First-principles data

- KFeO6I in #149, under 5 GPa pressure: r2SCAN meta-GGA V/N 13 A^3/atom
- cadmium gallium oxide (Cd2Ga2O5) in #160: MACE-MPA-0 (machine-learned potential) V/N 13 A^3/atom
- lanthanum technetium aluminum boride (LaTc2Al2B) in #123: r2SCAN meta-GGA V/N 17 A^3/atom
- MgZn2O3 in Immm: r2SCAN meta-GGA V/N 10 A^3/atom
- clinopyroxene CaNiGe2O6: HSE06 hybrid DFT V/N 12 A^3/atom
- CoC6N6H3 in #162: PET-OMat-S (machine-learned potential) V/N 13 A^3/atom
- lanthanum tantalum silicide (LaTaSi3) in #194: r2SCAN meta-GGA V/N 19 A^3/atom
- Ag2Cu in I4/mmm: r2SCAN+D3(BJ) V/N 15 A^3/atom